First-principles data

tetragonal Sr$_{2}$ZrNbO$_{6}$ (#123) / DFT (PBE) / volume of the conventional unit cell: 139.7 Å³ / number of formula units Z: 1 / volume per atom: 13.97 Å³
trigonal Cu$_{11}$Zn$_{3}$GeS$_{15}$ (#157) / DFT (r2SCAN) / cell volume V (30 atoms): 529.8 Å³ / volume per atom: 17.66 Å³
trigonal InAl$_{2}$PAs$_{2}$ (#156) / PET-OMat-S (machine-learned potential) / unit cell volume (6 atoms): 146.6 Å³
orthorhombic SnGe$_{3}$O$_{8}$ (#65) / DFT (r2SCAN) / cell volume V: 239.5 Å³ / number of formula units Z: 2
MgAl2Ta2O9 (Cc) / DFT (r2SCAN) / unit cell volume: 575.1 Å³ / number of formula units Z: 4
tetragonal BaCu$_{2}$O$_{4}$ (#88) / DFT (PBEsol) / cell volume (Z = 4): 371.6 Å³ / volume per atom: 13.27 Å³
hexagonal Sc$_{2}$Se (#186) / MACE-MPA-0 (machine-learned potential) / volume of the unit cell (Z = 2): 136.9 Å³ / volume per atom: 22.82 Å³
monoclinic Ti$_{2}$Ta$_{3}$ (#12) / r²SCAN+SOC / unit-cell volume: 176.7 Å³ / number of atoms in the cell: 10
monoclinic Rb$_{2}$GeF$_{2}$Cl$_{4}$ (#12) / AM05 / conventional cell volume: 449.7 Å³ / number of atoms in the cell: 18
orthorhombic Cs$_{2}$Ba$_{3}$(P$_{2}$O$_{7}$)$_{2}$ (#19) / rVV10 / unit cell volume (92 atoms): 1639 Å³
orthorhombic Y$_{3}$Ni$_{4}$Ge$_{4}$ (#71) / DFT (r2SCAN) / cell volume: 366.5 Å³ / number of formula units Z: 2
trigonal Zr$_{3}$Ta$_{5}$V$_{16}$ (#156) / DFT (r2SCAN) / unit cell volume (24 atoms): 371.0 Å³